formula & space group & functional & photon energy hν at the 1 per micron onset of direct absorption [eV] & theoretical optical absorption onset relative to Eg [eV] & photon energy hν at the 10 per micron onset of direct absorption [eV] & direct absorption coefficient at 589 nm [per μm] & ideal solar cell efficiency for a 0.5 μm thick absorber with direct absorption only [%] \\
\hline
Na4MgS6C6N6 & No. 163 & r2SCAN shifted to the HSE06 gap & 5.52 & 0.11 & 5.65 & 0.00 & 0.0 \\
NpIClF & R3m & r2SCAN+rVV10 shifted to the HSE06 gap & 3.51 & 0.00 & 3.54 & 0.00 & 1.2 \\
WSc2O6 & No. 136 & r2SCAN shifted to the HSE06 gap & 4.41 & 0.46 & 4.51 & 0.00 & 0.0 \\
Gd2Ge2O7 & P1 & r2SCAN shifted to the HSE06 gap & 5.70 & 0.18 & 6.19 & 0.00 & 0.0 \\
Ba3Pa2O5N2 & I4/mmm & r2SCAN shifted to the HSE06 gap & 3.65 & 0.30 & 3.98 & 0.00 & 0.7 \\
Tl3NaCl6 & No. 14 & r2SCAN+rVV10 shifted to the HSE06 gap & 3.01 & 0.27 & 4.01 & 0.00 & 4.3 \\
Sr6N3Br2Cl & P-3m1 & r2SCAN shifted to the HSE06 gap & 2.95 & 0.02 & 3.66 & 0.00 & 5.1 \\
Zn3Ag2F8 & No. 12 & r2SCAN shifted to the HSE06 gap & 4.48 & 0.88 & 6.51 & 0.00 & 0.1 \\